DFT results

Sn₄RuFe₃Zr₃Sc in Pm by r²SCAN -> lowest energy among non-FM spin configurations, referenced to FM -74 meV per magnetic atom